DFT results

Within r2SCAN, the Li-Ag compound Li2Ag (space group #191) is found to have a cell volume V (3 atoms) of 48.80 Å³ and a volume per atom of 16.27 Å³.
Y2Ge (yttrium germanide) (space group #189) was studied in r2SCAN, where its cell volume V (Z = 3) equals 232.7 Å³.
Within PBE, ScGaO3 (scandium gallium oxide) (space group #161) is found to have a cell volume V (hexagonal axes, 30 atoms) of 329.1 Å³.
Within PBEsol, GeSi6C (space group Pm) is found to have a cell volume V of 141.0 Å³ and a number of formula units Z of 1.
Within LDA, Ba3GaN3 (barium gallium nitride) (space group #176) is found to have a cell volume V of 301.5 Å³ and a number of formula units Z of 2.
Ta2MoN3 (tantalum molybdenum nitride) (space group #189) was studied in MACE-MPA-0 (machine-learned potential), where its cell volume V (Z = 1) equals 65.96 Å³ and its volume per atom equals 10.99 Å³.
Fe2Rh2In2Pb3 (space group Fmmm) was studied in PBE, where its cell volume V (72 atoms) equals 1482 Å³ and its volume per atom equals 20.59 Å³.
the La-Tl compound La3Tl5 (space group #63) was studied in PBE, where its cell volume V equals 983.4 Å³ and its number of formula units Z equals 4.
Within PBEsol, B20 manganese monosilicide is found to have a cell volume V of 89.41 Å³ and a number of formula units Z of 4.
B1 yttrium monoselenide was studied in r2SCAN+rVV10, where its cell volume V (Z = 4) equals 189.0 Å³.
β-Cu4Ti was studied in r2SCAN, where its cell volume V equals 246.6 Å³, its number of formula units Z equals 4 and its volume per atom equals 12.33 Å³.
Within PBEsol, MgPbSe2 (space group P-3m1) is found to have a cell volume V (4 atoms) of 98.11 Å³.